DFT results

| crystal | space group | method | ΔE_f [eV per atom] |
|---|---|---|---|
| Na2Cd3P4O14 | P-1 | DFT-r2SCAN | -2.22 |